compound & space group & functional & result \\
\hline
La₃Mg₇Ir₄ & No. 12 & DFT (r2SCAN) & N(E_F) with SOC 0.40 per eV per atom; SOC-corrected cohesive energy 3.98 eV/atom \\
Pd12Pt5Ag & C2/m & DFT (r2SCAN) & N(E_F) with SOC 1.58 per eV per atom \\